First-principles data

We ran DFT (r2SCAN) on CaLaNi10 (P6/mmm) and found that its net moment is 0.4 μB/atom.
When RbZn2Bi2 (I4/mmm) is calculated with r2SCAN+rVV10, the net moment is 0.0 μB/atom.
We ran r2SCAN+rVV10 on Cs2ScIO6 (Fm-3m) and found that its net moment is 0.0 μB/atom.
When Mn2VOF5 (P1) is calculated with r2SCAN+U, the net moment is 0.0 μB/atom.
When La6OsCd2 (Immm) is calculated with DFT (r2SCAN), the net moment is 0.0 μB/atom.
When Rb3TaTe5 (P63/m) is calculated with r2SCAN+rVV10, the net moment is 0.0 μB/atom.
We ran r2SCAN+rVV10 on K2F5 (C2/m) and found that its net moment is 0.1 μB/atom.
We ran DFT (PBEsol) on a sheet of CuNiO4 and found that its net moment is 0.1 μB/atom.
We ran hybrid DFT (HSE06) on Mg2In3Sb4Cl (I-4m2) and found that its net moment is 0.0 μB/atom.
We ran DFT (r2SCAN) on ThRhSn (Pnma) and found that its net moment is 0.0 μB/atom.
When CsI (Fm-3m) is calculated with DFT (PBE), the net moment is 0.0 μB/atom.
When ferric oxide (Fe2O3) (Cm) is calculated with PBE+U, the net moment is 0.0 μB/atom. Measurements on Fe2O3 (γ) find a saturation moment per atom of 0.46 μB (0 K).
When LaNiAl2 (Cmcm) is calculated with DFT (r2SCAN), the net moment is 0.0 μB/atom.
When tetragonal potassium azide is calculated with hybrid DFT (HSE06), the net moment is 0.0 μB/atom.
We ran r2SCAN+U on ferric arsenate (FeAsO4) (Cmcm) and found that its net moment is 0.0 μB/atom.
We ran r2SCAN+U on Rb2MnF5 (I4mm) and found that its net moment is 0.5 μB/atom.
When CaPbBr4 (Pnc2) is calculated with rev-vdW-DF2, the net moment is 0.0 μB/atom.
When CaGeSe2 (Pm) is calculated with r2SCAN+rVV10, the net moment is 0.0 μB/atom.
We ran r2SCAN+rVV10 on K5I4Br (C2/m) and found that its net moment is 0.0 μB/atom.
We ran DFT (r2SCAN) on GdAg3In2 (R3m) and found that its net moment is 1.3 μB/atom.
When Co5Se4I2 (P-3m1) is calculated with r2SCAN+rVV10, the net moment is 0.0 μB/atom.
We ran r2SCAN+rVV10 on RbCrI3 (Pnma) (remark: the magnetic order is undecided) and found that its net moment is 0.8 μB/atom.
When Pd2InAl (P4/mmm) is calculated with DFT (r2SCAN), the net moment is 0.0 μB/atom.
We ran DFT (r2SCAN) on K2Pb(CO3)2 (R-3m) and found that its net moment is 0.0 μB/atom.